Simulation summary

At the HSE06 hybrid DFT level, zircon-type scandium orthoarsenate shows a conventional cell volume (24 atoms) of 276.5 Å³.

According to DFT (PBEsol), HfWNb2O8 in Cmm2, No. 35 has a unit-cell volume of 282.0 Å³ and a number of atoms in the cell of 24.

At the SevenNet-0 (machine-learned potential) level, RuWMo2 in Fm-3m, No. 225 shows a unit cell volume (Z = 4) of 248.7 Å³ and a volume per atom of 15.55 Å³.

At the r2SCAN meta-GGA level, Ca3IrZn3 in C2/m, No. 12 shows a unit cell volume of 656.0 Å³, a number of atoms in the cell of 28 and a volume per atom of 23.43 Å³.

At the PET-OMat-S (machine-learned potential) level, In4Al2P3Sb3 in Cm, No. 8 shows a cell volume of 696.0 Å³, a number of formula units Z of 2 and a volume per atom of 29.00 Å³.

At the r2SCAN+rVV10 level, PrPdBi in F-43m shows a conventional cell volume (Z = 4) of 317.9 Å³ and a volume per atom of 26.49 Å³.

At the SevenNet-l3i5 (machine-learned potential) level, Ti7Nb6 in R-3m, No. 166 shows a volume of the unit cell (hexagonal axes) of 709.8 Å³ and a number of atoms in the cell of 39.

At the r2SCAN meta-GGA level, NaBC in Cmce shows a unit cell volume (24 atoms) of 246.2 Å³.

At the rMS-RPBEl level, Ge2SnS2Te in I4/mmm, No. 139 shows a cell volume V of 296.5 Å³, a number of formula units Z of 2 and a volume per atom of 24.71 Å³.

According to r2SCAN meta-GGA, CuNbO3 in C2/m, No. 12 has a unit cell volume of 576.4 Å³ and a number of atoms in the cell of 40.

At the r2SCAN+rVV10 level, Ca2Sb in I4/mmm, No. 139 shows a unit-cell volume of 374.2 Å³ and a number of atoms in the cell of 12.

At the MACE-MPA-0 (machine-learned potential) level, GaB4As5 in Cm shows a cell volume (Z = 2) of 306.9 Å³ and a volume per atom of 15.34 Å³.

According to r2SCAN+U, Li3FeHP2O8 in P-1, No. 2 has a unit cell volume of 142.2 Å³ and a number of formula units Z of 1.

According to r2SCAN meta-GGA, Y2Zn2NiPtGe4 in C222, No. 21 has a unit cell volume of 347.0 Å³ and a number of atoms in the cell of 20.

According to r2SCAN meta-GGA, ordered Hf0.5Zr0.5Ru in Fm-3m, No. 225 has a unit cell volume of 273.3 Å³ and a number of atoms in the cell of 16.

At the DFT (PBEsol) level, Sr3PbTe4 in Pm-3m, No. 221 shows a unit cell volume (8 atoms) of 285.0 Å³ and a volume per atom of 35.63 Å³.